{"compound": "In3AlAs4", "space_group": "I-42m", "method": "HSE06", "bulk modulus in HSE06 [GPa]": 62, "shear modulus in HSE06 [GPa]": 33, "Young's modulus in HSE06 [GPa]": 84}
{"compound": "Au6MgMn", "space_group": "C2/m", "method": "r2SCAN", "resistivity times mean free path along worst axis [×10⁻¹⁶ Ω m²]": 16.0}
{"compound": "RuCoGaGe", "space_group": "F-43m", "system": "(110) surface, 4.2 Å film", "method": "HSEsol", "work function [eV]": 4.83}
{"compound": "Cu3SiTi2", "space_group": "P6_3/mmc", "method": "r2SCAN", "bulk modulus [GPa]": 161}
{"compound": "PtSnMoS6", "space_group": "P312", "system": "sheet, 1 layer", "method": "LDA", "theoretical band gap [eV]": 0.51}
{"compound": "rubidium indium diphosphate", "space_group": "P2_1/c", "method": "r2SCAN", "quadrupole coupling size (In) [MHz]": 54.6, "highest NQR line (In) [MHz]": 9.07}
{"compound": "CdCl2-type nickelous chloride", "method": "BEEF-vdW", "remark": "in its own antiferromagnetic order", "net magnetic moment [μB/atom]": 0.00}
{"compound": "C16H18OS", "space_group": "P-1", "method": "r²SCAN+rVV10", "mean Bader basin volume (C) [Å³]": 9.6, "mean Bader basin volume (H) [Å³]": 6.4, "mean Bader basin volume (O) [Å³]": 17.9, "mean Bader basin volume (S) [Å³]": 25.9}